## Cu2CdSiSe2S2 in C2, monoclinic, substitutional magnesium impurity at the copper site (Mg_Cu)
r2SCAN with HSE06 band edges results
ε(+/0) − Ev: 1.84 eV
donor ionization energy (+/0): 0.02 eV

## CdCr2SeS3 in Imm2, orthorhombic
r2SCAN results
net magnetization: 0.50 T

## Ti2FeN in P4/nmm, tetragonal
r2SCAN results
volume per atom: 11.2 A^3/atom

## Na2SnGeCl6 in R3, rhombohedral
HSE06+BSE results
binding energy of the lowest zero-momentum exciton: 1.062 eV
spectral position of the lowest-energy bright exciton: 3.668 eV
n(589 nm) with excitonic effects: 1.994